{"formula": "MnBa2B6O12", "sg": "R-3, No. 148", "xc": "r²SCAN+U", "bulk over shear modulus": 2.21, "longitudinal sound speed [km/s]": 5.17, "transverse sound speed [km/s]": 2.75, "mean sound speed [km/s]": 3.07, "Debye temperature [K]": 402, "minimum lattice thermal conductivity [W/(m K)]": 1.1}